{"formula": "Li3Sc3HfSe8", "sg": "R-3m", "xc": "r2SCAN meta-GGA", "atomic volume [Å³ per atom]": 22.0}